KLaP2S6 (P21/c) / r²SCAN / average on-site IFC (K): 26 N/m / average on-site IFC (La): 99 N/m / average on-site IFC (P): 393 N/m / average on-site IFC (S): 146 N/m
trigonal ordered Ba$_{0.5}$Ca$_{0.5}$PtSn (P$\bar{3}$m1) / r²SCAN / shear elastic modulus: 27.5 GPa / Young's modulus of elasticity: 72.3 GPa / Poisson ratio: 0.31 / density ρ: 8.63 g/cm³ / K: 60.6 GPa / universal anisotropic index: 0.74
orthorhombic TaMnIr$_2$ (Pmmm), (001)-plane biaxial strain: +1.5% / GGA-PBEsol (remark: not the ground state) / volume: 14.4 Å^3/atom
monoclinic LaAc$_3$O$_4$Te$_2$ (C2/m) / HSE / theoretical E$_g$^dir: 2.92 eV / theoretical electronic band gap E$_g$ with SOC included: 2.64 eV / density ρ: 7.89 g/cm³ / formation energy ΔE$_{cp}$ relative to the most competing phases: 3 meV/atom